First-principles data

pyrochlore dysprosium stannate by r²SCAN → unit cell volume (88 atoms) 1120 Å³
Na₂ThSnS₄ (P2/m, #10) by PET-MAD-S 1.6 (machine-learned potential) → unit cell volume (Z = 1) 195.6 Å³, volume per atom 24.44 Å³
ZrOTe (P4/nmm) by PET-OMAD-S (machine-learned potential) → unit cell volume 114.8 Å³, number of formula units Z 2
Ga5AsSb4 (Imm2) by PET-OMAD-S+D3(BJ) (machine-learned potential) → unit cell volume (20 atoms) 526.0 Å³
L12 TiPd₃ by SevenNet-l3i5 (machine-learned potential) → unit cell volume 60.67 Å³, number of formula units Z 1
HfSn₄S₇Se₃ (P3m1, #156) by r2SCAN+rVV10 → unit cell volume 357.3 Å³, number of formula units Z 1
Cs₂PoBrCl₅ (I4mm, #107) by LDA → unit cell volume (Z = 2) 545.2 Å³
LaFeIrSi₂ (I4̄m2, #119) by GGA-PBEsol → unit cell volume 165.7 Å³, number of formula units Z 2
Zr₈Zn₃CdO₂ (P1, #1) by r²SCAN → unit cell volume 252.4 Å³, number of formula units Z 1
cubic perovskite calcium zirconate by GGA-PBEsol → unit cell volume 68.95 Å³, number of atoms in the cell 5, volume per atom 13.79 Å³
Hg3CdS2Te2 (Cm) by r²SCAN → unit cell volume (16 atoms) 488.9 Å³, volume per atom 30.55 Å³
NiZrSe₅ (P2₁/m, #11) by HSE06+D3 → unit cell volume (14 atoms) 288.5 Å³
YPtAg₂ (I4/mmm, #139) by r²SCAN → unit cell volume (Z = 2) 150.8 Å³
Y₂Mo₄O₁₅ (P2₁/c, #14) by rVV10 → unit cell volume 678.7 Å³, number of atoms in the cell 42
Rh₃PtAl₄ (Pmmm, #47) by GGA-PBEsol → unit cell volume (8 atoms) 107.5 Å³
La₃YBi₄ (Cmmm, #65) by vdW-DF-cx → unit cell volume 549.3 Å³, number of atoms in the cell 16, volume per atom 34.33 Å³